orthorhombic AsPV₂O₈ (Amm2) | PBE (remark: another spin order may be lower) | net magnetic moment: 4.00 μB per formula unit
Mn3Al2Si3O12 (Ia-3d) | B3LYP (remark: in its own antiferromagnetic order) | magnetic moment: 0.00 μB/formula unit